Simulation summary

monoclinic ordered Sc0.5Ga0.5N (space group No. 8) by DFT (r2SCAN) => unit cell volume (16 atoms) 199.9 Å³